DFT results

FeCo(110)/Li₂O(111) was studied in r²SCAN+rVV10 (remark: this method failed a lab check: work of separation), where its work per unit area to separate the interface into two free surfaces equals 0.652 J m-2.
Within r²SCAN+rVV10, Sn(SeO₃)₂ (tin(IV) selenite) in P-3 is found to have a crystal density of 4.77 g cm⁻³, a decomposition energy ΔEd (compound minus competing phases) of 46 meV atom⁻¹ and a crystal binding energy relative to isolated atoms of 4.02 eV/atom. As measured, Sn(SeO3)2 (α, cubic, Pa-3) has a density of 4.534 g/cm³ (single crystal, calculated from X-ray cell).